K2TeBr4I2 (I4/m) | SOGGA11 | volume of the conventional unit cell 882.9 Å³ | number of atoms in the cell 18